zinc carbodiimide (ZnCN2) (#166) was studied in PBEsol, where its cell volume V (hexagonal axes) equals 125.8 Å³, its number of formula units Z equals 3 and its volume per atom equals 10.48 Å³. Within r²SCAN+rVV10, Ba2SnS4 (#11) is found to have a unit cell volume (14 atoms) of 410.1 Å³.